Computed values

CsSn2F5 [Fmm2] / r2SCAN+rVV10 / net magnetic moment μ: 0.0 μ_B/atom
CaZrV2O8 [I-4m2] / DFT (r2SCAN) / net magnetic moment μ: 0.0 μ_B/atom
Sr₂MnFeAs₂F₂ [P4₂/nmc] / DFT (r2SCAN) (remark: the magnetic order is undecided) / net magnetic moment μ: 0.1 μ_B/atom
NiOs2O6 [P-31c] / DFT (r2SCAN) / net magnetic moment μ: 0.2 μ_B/atom
CdF₂·2H₂O [C2/m] / r2SCAN+D4 / net magnetic moment μ: 0.0 μ_B/atom
BaMg₂N₂ [P-3m1] / DFT (r2SCAN) / net magnetic moment μ: 0.0 μ_B/atom
AcCdInO₄ [P4/nmm] / DFT (r2SCAN) / net magnetic moment μ: 0.0 μ_B/atom
Ba₂MgHfTe₅ [Cmc2₁] / DFT (r2SCAN) / net magnetic moment μ: 0.0 μ_B/atom
cubic Heusler Mn₃Ge (110) [Fm-3m], slab thickness = 8.0 Å / DFT-PBE (remark: doubtful) / net magnetic moment μ: 0.9 μ_B/atom
Ba₄In₂O₅Cl₄ [P4/mmm] / DFT (r2SCAN) / net magnetic moment μ: 0.0 μ_B/atom
GdCoAgB₂ [I-4m2], pressurized to 12 GPa / DFT-PBEsol / net magnetic moment μ: 1.5 μ_B/atom
Ba₂SnI₆ [P-3] / r2SCAN+rVV10 / net magnetic moment μ: 0.0 μ_B/atom